formula & symmetry & theory & result \\
\hline
tetragonal Zn3PdBa2Ge4 & P-4m2, tetragonal & r2SCAN & field gradient Vzz (Ba) -2.30 ×10²¹ V/m²; field gradient's asymmetry (Ba) 0.12; quadrupole coupling size (Ba) 13.1 MHz; highest NQR line (Ba) 6.58 MHz; field gradient Vzz (Pd) 1.75 ×10²¹ V/m²; field gradient's asymmetry (Pd) 0.00 \\
rhombohedral AlLaCa & R-3m, rhombohedral & r2SCAN & field gradient Vzz (Ca) -1.83 ×10²¹ V/m²; field gradient's asymmetry (Ca) 0.00; quadrupole coupling size (Ca) 1.80 MHz; highest NQR line (Ca) 0.387 MHz; field gradient Vzz (La) 2.20 ×10²¹ V/m²; field gradient's asymmetry (La) 0.00 \\
tetragonal Bi8Zn3La4 & I-42m, tetragonal & r2SCAN+rVV10 & field gradient Vzz (La) -1.71 ×10²¹ V/m²; field gradient's asymmetry (La) 0.79; quadrupole coupling size (La) 8.54 MHz; highest NQR line (La) 1.71 MHz \\
CsAuAsS3 & C2/m & r2SCAN+rVV10 & field gradient Vzz (Cs) 3.75 ×10²¹ V/m²; field gradient's asymmetry (Cs) 0.69; quadrupole coupling size (Cs) 0.311 MHz; highest NQR line (Cs) 0.063 MHz; field gradient Vzz (As) -5.23 ×10²¹ V/m² \\